First-principles data

Pt4Cu7Au [P-3m1, no. 164]
functional: r2SCAN
convex hull distance ΔE_hull: 54 meV/atom
atomization energy per atom: 4.55 eV per atom
DOS at the Fermi level: 0.35 per eV per atom
bare Sommerfeld coefficient: 10.1 mJ/(mol K²)
mass per unit volume: 14.56 g cm⁻³
formation energy with SOC: -0.101 eV per atom

Mg4Ga15Al [P4/mmm]
functional: r2SCAN
convex hull distance ΔE_hull: 88 meV/atom
atomization energy per atom: 2.66 eV per atom
DOS at the Fermi level: 0.36 per eV per atom
bare Sommerfeld coefficient: 17.0 mJ/(mol K²)
mass per unit volume: 5.49 g cm⁻³

LaPtGa2Al [Imm2]
functional: r2SCAN
convex hull distance ΔE_hull: 20 meV/atom
atomization energy per atom: 4.72 eV per atom
DOS at the Fermi level: 0.46 per eV per atom
bare Sommerfeld coefficient: 5.35 mJ/(mol K²)
mass per unit volume: 8.29 g cm⁻³
formation energy with SOC: -0.941 eV per atom

Ti6CN2 [P42/mnm, no. 136]
functional: PBEsol+DMFT at 600 K with a fixed double counting
minimum of the magnetic-ion character at the VBM and at the CBM (DMFT, 0 if gapless or if the gap is set by a wide band): 0.00 %
electronic heat capacity coefficient by DMFT: 11.7 mJ/(mol K²)

NiPtTaO6 [P42nm, no. 102]
functional: r2SCAN+U
convex hull distance ΔE_hull: 51 meV/atom
DOS at the Fermi level: 0.30 per eV per atom
bare Sommerfeld coefficient: 6.30 mJ/(mol K²)
mass per unit volume: 8.89 g cm⁻³
formation energy with SOC: -1.741 eV per atom

Zr2Cr4Ge3C3 [C2/c]
functional: r2SCAN
convex hull distance ΔE_hull: 10 meV/atom
atomization energy per atom: 5.33 eV per atom
DOS at the Fermi level: 0.46 per eV per atom
bare Sommerfeld coefficient: 13.1 mJ/(mol K²)
mass per unit volume: 6.91 g cm⁻³

CaRhSi [P21/c, no. 14]
functional: r2SCAN
convex hull distance ΔE_hull: 50 meV/atom
atomization energy per atom: 4.92 eV per atom
DOS at the Fermi level: 0.31 per eV per atom
bare Sommerfeld coefficient: 2.16 mJ/(mol K²)
mass per unit volume: 4.95 g cm⁻³

PtNi2Cu3 (11-20) [P-6m2, no. 187], thickness t = 3.9 Å
functional: PBEsol+DMFT
γ: 33.942 mJ/(mol K²)

Ag3Co3Al2 [Pm, no. 6]
functional: PBEsol+DMFT
γ: 111.28 mJ/(mol K²)

CePd2Al8 [C2/m]
functional: r2SCAN
convex hull distance ΔE_hull: 0.0 meV/atom
atomization energy per atom: 4.30 eV per atom
DOS at the Fermi level: 0.21 per eV per atom
bare Sommerfeld coefficient: 5.5 mJ/(mol K²)
mass per unit volume: 4.86 g cm⁻³

MnGa2O4 [Fd-3m]
functional: r2SCAN+U
molar heat capacity at constant volume at 50 K: 13.3 J/(mol K)
molar heat capacity at constant volume at 100 K: 47.6 J/(mol K)
molar heat capacity at constant volume at 200 K: 103.6 J/(mol K)
molar heat capacity at constant volume at 298 K: 133.7 J/(mol K)
molar heat capacity at constant volume at 600 K: 162.4 J/(mol K)
molar heat capacity at constant volume at 1000 K: 170.1 J/(mol K)

Y2AgSn [P21/m, no. 11]
functional: r2SCAN
convex hull distance ΔE_hull: 49 meV/atom
atomization energy per atom: 4.21 eV per atom
DOS at the Fermi level: 0.42 per eV per atom
bare Sommerfeld coefficient: 4.00 mJ/(mol K²)
mass per unit volume: 6.38 g cm⁻³
formation energy with SOC: -0.620 eV per atom